First-principles data

We ran r2SCAN+rVV10 on CsK2Sb (Fm-3m) (at 300 K) and found that its frequency below which heat is carried (50%) is 27 cm-1 and its frequency below which heat is carried (90%) is 105 cm-1.

We ran DFT (r2SCAN) on the magnesium zirconium antimonide MgZrSb (I4/mmm) and found that its unscreened plasma energy of free electrons is 4.37 eV, its least unscreened plasma energy over polarisations is 1.26 eV, its lowest plasmon is 15.70 eV, its sunlight absorbed by an opaque piece is 53 %, its daylight through a 10 nm film is 40 % and its width of hyperbolic range is 0.71 eV.

When the Sc-Ir-Al compound Sc4Ir2Al (R-3m) is calculated with DFT (r2SCAN), the mean Bader basin volume (Sc) is 11.6 Å³, the mean Bader basin volume (Ir) is 35.0 Å³ and the mean Bader basin volume (Al) is 18.3 Å³.

We ran DFT (r2SCAN) on the V-Ni-Al compound VNi4Al5 (P4/mmm) and found that its log moment slope with log volume is 4.92 and its hydrostatic bulk modulus is 151 GPa.

We ran DFT (r2SCAN) on the V-Fe-Al compound V3Fe4Al (Pmmm) and found that its colour CIELAB (L*) is 75, its colour CIELAB (a*) is 4, its colour CIELAB (b*) is -2 and its colour CIELAB (C*) is 4.

We ran r2SCAN+rVV10 on the Ba-Sr-In-Bi compound Ba2SrIn2Bi4 (C2/m) and found that its field gradient Vzz (Ba) is 1.51 ×10²¹ V/m², its field gradient's asymmetry (Ba) is 0.23, its quadrupole coupling size (Ba) is 8.61 MHz, its highest NQR line (Ba) is 4.34 MHz, its field gradient Vzz (Sr) is 1.91 ×10²¹ V/m² and its field gradient's asymmetry (Sr) is 0.96.

When the Ti-Pt-In-Al compound Ti2Pt2InAl (P-6m2) is calculated with DFT (r2SCAN), the electrons per atom (filled shells, Ti 3d) is 2.8, the band centre from the Fermi level (filled shells, Ti 3d) is -1.96 eV, the electrons per atom (filled shells, Pt 5d) is 9.0, the band centre from the Fermi level (filled shells, Pt 5d) is -3.99 eV, the electrons per atom (filled shells, In 5s) is 1.2 and the band centre from the Fermi level (filled shells, In 5s) is -6.83 eV.

When the 1L SnS2/Bi(01-12) interface is calculated with r2SCAN+rVV10, the unrelaxed work of separation is 0.338 J/m², the spacing is 3.39 Å and the work function of the contact is 4.29 eV.

We ran DFT (r2SCAN) on CaHf(PO4)2 (Pnma) and found that its nearest neighbours (P–O) is 1.51 Å, its nearest neighbours (Hf–O) is 2.03 Å and its nearest neighbours (Ca–O) is 2.25 Å.

We ran DFT (r2SCAN) on La4PSeS2 (I-4m2) and found that its bulk modulus is 79 GPa.

We ran DFT (r2SCAN) on the nickel palladium oxide Ni3PdO (Pm-3m) and found that its plasma frequency is 2.65 eV, its rms Fermi velocity is 2.06 ×10⁵ m/s, its resistivity times mean free path is 16.3 ×10⁻¹⁶ Ω m² and its spin polarisation of current is -46 %.

We ran TASK on CaHe2TiF6 (Fm-3m) (same cell size and shape as CaHe2ZrF6) and found that its calculated smallest direct gap is 5.665 eV.

When the Rh-In-Sn compound Rh2InSn3 (Fmm2) is calculated with DFT-PBEsol, the density of states within about 0.2 eV of the Fermi level is 0.446 states/eV per atom.

When the zirconium palladium germanide Zr2PdGe (P4/mmm) is calculated with DFT (r2SCAN), the resistivity times mean free path, ρλ (in the basal plane) is 8.172 10⁻¹⁶ Ω m² and the resistivity times mean free path, ρλ (along c) is 18.85 10⁻¹⁶ Ω m².

When n-type conduction in TeSO4 (Ima2) is calculated with HSE06+SOC, the Seebeck coefficient at 600 K (doping 1e+18 per cm³) is -691 μV/K, the Seebeck coefficient at 600 K (doping 1e+19 per cm³) is -493 μV/K, the Seebeck coefficient at 600 K (doping 1e+20 per cm³) is -296 μV/K and the Seebeck coefficient at 600 K (doping 1e+21 per cm³) is -113 μV/K.

When the barium strontium magnesium phosphide BaSrMgP2 (Cmc2_1) is calculated with r2SCAN+rVV10 and r2SCAN, the largest shear thickness coupling k2 is 6.6 %, the largest clamped film e31f is 0.56 C/m² and the largest harvesting figure is 2.4 GPa.

When the gadolinium mercury oxide Gd2HgO4 (C2/m) is calculated with DFT (r2SCAN), the energy of formation is -2.8 eV/atom.

When C_N in MgGeN2 (I-42d) is calculated with r2SCAN with HSE06 band edges, the zero phonon line (hole capture at charge -1) is 2.07 eV, the relaxation energy (hole capture at charge -1) is 0.57 eV, the mean phonon energy (hole capture at charge -1) is 64 meV, the lower bound on the Huang Rhys factor (hole capture at charge -1) is 8.8, the classical barrier to nonradiative capture (hole capture at charge -1) is 0.99 eV and the emission peak if radiative (hole capture at charge -1) is 1.50 eV.

When the (010) surface of Gd-Ni-Ga compound GdNiGa2 (Cmcm) is calculated with DFT (r2SCAN), the adsorption energy of whole NH3 in r2SCAN is -0.94 eV.

When LuSeF (Pnma) is calculated with DFT (r2SCAN), the energy above hull is 0.0 meV/atom, the cohesive energy is 5.70 eV/atom and the density is 7.46 g/cm³.

When the magnesium mercury cadmium selenide Mg2HgCdSe4 (I-42m) is calculated with r2SCAN+rVV10, the density is 5.15 g/cm³, the energy above competing phases is 26 meV/atom and the cohesive energy is 3.02 eV/atom.

When thortveitite-type In2Si2O7 is calculated with r2SCAN+rVV10, the energy of formation is -2.6 eV/atom.

We ran DFT (LDA) on Pt3S3TeSe2 (Cm) and found that its density of states within about 0.2 eV of the Fermi level is 0.189 states/eV per atom.

When Ni3S2(10-11)/CaF2(110) is calculated with r2SCAN+rVV10 (remark: this method failed a lab check: work of separation), the work of separation is 0.430 J/m².

We ran DFT (r2SCAN) on Pa2PoO7 (R-3m) and found that its energy of formation is -3.0 eV/atom.

When the lanthanum palladium antimonide La2Pd8Sb (Amm2) is calculated with DFT (r2SCAN), the interband ε2 (3 eV) is 12 and the interband ε2 (5 eV) is 6.4.

When B_i in Fe-Co compound Fe9Co7 (Pm-3m) is calculated with DFT (r2SCAN), the binding energy of one added B atom is -1.91 eV, the volume that one added B atom takes up is 9.2 Å³ and the change of the cell's net moment with one B atom added is -0.38 μB.

When C7H8BrCuNO (P-1) is calculated with r2SCAN+rVV10, the elastic constant (C11) is 16.9 GPa, the elastic constant (C12) is 7.0 GPa, the elastic constant (C13) is 8.4 GPa, the elastic constant (C22) is 33.9 GPa, the elastic constant (C23) is 9.4 GPa and the elastic constant (C33) is 37.8 GPa.

We ran DFT (r2SCAN) on cubic perovskite NiCaH3 and found that its plasma frequency is 5.26 eV, its rms Fermi velocity is 7.45 ×10⁵ m/s and its resistivity times mean free path is 13.3 ×10⁻¹⁶ Ω m².

When the Mg-Ti-Pd compound MgTiPd4 (Cmmm) is calculated with MS-PBEl, the density of states within about 0.2 eV of the Fermi level is 0.548 states/eV per atom.

When Si4Ge3Sn (Cm) (-2% (001) biaxial strain) is calculated with DFT (r2SCAN), the lowest optical phonon at the zone centre (negative if imaginary) is 25.99 cm⁻¹.

We ran r2SCAN+rVV10 on C15H15O2RuS (P-1) and found that its electrons per atom (filled shells, O 2p) is 4.5, its band centre from the valence band top (filled shells, O 2p) is -6.20 eV, its electrons per atom (filled shells, S 3p) is 3.8 and its band centre from the valence band top (filled shells, S 3p) is -4.15 eV.